Computed values

Compound & Symmetry & Case & Theory & Remark & Result \\
\hline
Ca2LaIr & Cmcm, orthorhombic & - & r²SCAN+rVV10 & - & abs. cross section per particle volume (small sphere in water, 400–700 nm) 23 μm²/μm³; abs. cross section per particle volume (small sphere in water, 700–1350 nm) 7.2 μm²/μm³ \\
PdCu8 & I4/mmm, tetragonal & uniaxial strain ∥ [001]: +2.4% & DFT-HSE06 & - & calculated band gap 0.00 eV \\
a-Fe0.67Ni0.05Si0.1P0.18 & - & - & DFT-r2SCAN & a learned potential made the glass & density 6.91 g cm⁻³ \\
CaV2O6 & C2/m, monoclinic & - & DFT-PBEsol & - & min. optical phonon freq. at Γ (imag. as negative) 103.0 cm-1 \\
NaBiCd2F8 & I4/mmm & - & r²SCAN shifted to the HSE06 gap & - & direct optical absorption onset E_onset at 1 μm⁻¹ 6.10 eV; calculated excess of the optical onset over the energy gap 0.47 eV; direct optical absorption onset E_onset at 10 μm⁻¹ 6.38 eV; α_dir(589 nm) 0.00 per μm; η_max of an ideal 0.5 μm thick solar cell (direct transitions only) 0.0 % \\
Ba6Ag3Zn & P21/m, monoclinic & - & DFT-r2SCAN & - & magnetic polarization J 0.007 T; spin polarisation P(E_F) -19 % \\
AgCuSc2Se4 & I-42m, tetragonal & - & mBJ & - & calculated band gap 1.54 eV \\
GeBi2SeTe3 & R3m, rhombohedral & (11-20) plane strained biaxially by +3.6%, remaining dimensions unchanged & r²SCAN+rVV10 & - & min. optical phonon freq. at Γ (imag. as negative) 22.28 cm-1 \\